Computed values

At the PET-OMAD-S (machine-learned potential) level, Al2AsB4N5 (space group R3, no. 146) shows a minimum optical phonon frequency ω_min at the Γ point (imaginary modes negative) of 217.5 cm^-1, an orientation-averaged linear thermal expansion coefficient αL(300 K) of 3.344 10⁻⁶/K, an overall Grueneisen parameter (T = 300 K) of 0.797, a heat capacity Cp at 300 K of 164.0 J/(mol K) and a S(298.15 K) of 106.79 J/(mol K).
At the DFT-r2SCAN level, CrFe3 (space group Pm-3n, no. 223) shows an E_above_hull of 100 meV/atom, an energy of cohesion of 4.27 eV/atom, a Fermi-level density of states of 0.52 per eV per atom, a bare Sommerfeld coefficient of 4.92 mJ/(mol K²) and a crystallographic density Dx of 7.49 g/cm^3.
According to DFT-r2SCAN, Co2ITb2 (space group P63/mmc, no. 194) has a constant-volume heat capacity at 50 K of 58.5 J/(mol K), a constant-volume heat capacity at 100 K of 95.5 J/(mol K), a constant-volume heat capacity at 200 K of 115.5 J/(mol K), a constant-volume heat capacity at 298 K of 120.5 J/(mol K), a constant-volume heat capacity at 600 K of 123.5 J/(mol K) and a constant-volume heat capacity at 1000 K of 124.5 J/(mol K).
According to DFT-r2SCAN, CuLa2Zn5 (space group Cmcm, no. 63) has an E_above_hull of 49 meV/atom, an energy of cohesion of 2.70 eV/atom, a Fermi-level density of states of 0.73 per eV per atom, a bare Sommerfeld coefficient of 13.68 mJ/(mol K²) and a crystallographic density Dx of 6.87 g/cm^3.
According to DFT-PBEsol, KLaTe2 (space group R-3m) has an orientation-averaged linear thermal expansion coefficient αL(300 K) of 18.42 10⁻⁶/K, an overall Grueneisen parameter (T = 300 K) of 1.359, a heat capacity Cp at 300 K of 100.16 J/(mol K) and a S(298.15 K) of 187.08 J/(mol K).
According to DFT-r2SCAN, Ca10O24P6Te (space group P-3, no. 147) has a constant-volume heat capacity at 50 K of 123 J/(mol K), a constant-volume heat capacity at 100 K of 332 J/(mol K), a constant-volume heat capacity at 200 K of 578 J/(mol K), a constant-volume heat capacity at 298 K of 718 J/(mol K), a constant-volume heat capacity at 600 K of 906 J/(mol K) and a constant-volume heat capacity at 1000 K of 976 J/(mol K).
According to DFT-r2SCAN, Sr2In2Ge3 (space group C2/m) has an E_above_hull of 31 meV/atom, an energy of cohesion of 3.36 eV/atom, a Fermi-level density of states of 0.34 per eV per atom, a bare Sommerfeld coefficient of 5.60 mJ/(mol K²) and a crystallographic density Dx of 5.35 g/cm^3.
At the DFT-r2SCAN level, Ga9Ir4Ti11 (space group Cmmm, no. 65) shows an E_above_hull of 40 meV/atom, an energy of cohesion of 5.05 eV/atom, a Fermi-level density of states of 0.37 per eV per atom, a bare Sommerfeld coefficient of 21.1 mJ/(mol K²), a crystallographic density Dx of 8.42 g/cm^3 and a formation energy with SOC of -0.647 eV/atom.
According to PBEsol+DMFT, LaCo2AsN (space group Cmcm) has a Sommerfeld coefficient γ of 27.620 mJ/(mol K²).
According to DFT-r2SCAN, Au14GaSb (space group Amm2, no. 38) has an E_above_hull of 63 meV/atom, an energy of cohesion of 3.30 eV/atom, a Fermi-level density of states of 0.29 per eV per atom, a bare Sommerfeld coefficient of 11.0 mJ/(mol K²), a crystallographic density Dx of 16.8 g/cm^3 and a formation energy with SOC of 0.032 eV/atom.
According to DFT-r2SCAN, CaPd6Sc5 (space group Cmmm, no. 65) has an E_above_hull of 21 meV/atom, an energy of cohesion of 4.76 eV/atom, a Fermi-level density of states of 0.57 per eV per atom, a bare Sommerfeld coefficient of 16.1 mJ/(mol K²) and a crystallographic density Dx of 6.80 g/cm^3.
According to DFT-r2SCAN, spinel Cr4CuFeS8 has a phonon contribution to the entropy (T = 50 K) of 17 J/(mol K), a phonon contribution to the entropy (T = 100 K) of 80 J/(mol K), a phonon contribution to the entropy (T = 200 K) of 227 J/(mol K), a phonon contribution to the entropy (T = 298 K) of 342 J/(mol K), a phonon contribution to the entropy (T = 600 K) of 570 J/(mol K) and a phonon contribution to the entropy (T = 1000 K) of 745 J/(mol K).
According to DFT-r2SCAN, La3RuAl (space group P-1) has an E_above_hull of 89 meV/atom, an energy of cohesion of 4.64 eV/atom, a Fermi-level density of states of 0.60 per eV per atom, a bare Sommerfeld coefficient of 7.05 mJ/(mol K²) and a crystallographic density Dx of 6.28 g/cm^3.
According to DFT-r2SCAN, Al6O12SSr4 (space group I-43m, no. 217) has a constant-volume heat capacity at 50 K of 87 J/(mol K), a constant-volume heat capacity at 100 K of 191 J/(mol K), a constant-volume heat capacity at 200 K of 329 J/(mol K), a constant-volume heat capacity at 298 K of 412 J/(mol K), a constant-volume heat capacity at 600 K of 518 J/(mol K) and a constant-volume heat capacity at 1000 K of 552 J/(mol K).
According to DFT-r2SCAN, Ca2Ru2O7 (space group Ima2) has a constant-volume heat capacity at 50 K of 31 J/(mol K), a constant-volume heat capacity at 100 K of 87 J/(mol K), a constant-volume heat capacity at 200 K of 170 J/(mol K), a constant-volume heat capacity at 298 K of 213 J/(mol K), a constant-volume heat capacity at 600 K of 255 J/(mol K) and a constant-volume heat capacity at 1000 K of 267 J/(mol K).
At the DFT-r2SCAN level, Ag2Ir2O7 (space group Fd-3m, no. 227) shows an E_above_hull of 0.0 meV/atom, an energy of cohesion of 4.22 eV/atom, a Fermi-level density of states of 0.79 per eV per atom, a bare Sommerfeld coefficient of 20.4 mJ/(mol K²), a crystallographic density Dx of 9.25 g/cm^3 and a formation energy with SOC of -0.623 eV/atom.